Calculated properties

[DFT (LDA)] CsPbI3 [Cmcm] (remark: doubtful: it includes the strain energy of another functional's geometry): relative total energy (Pnma phase taken as zero) = 21.07 meV/atom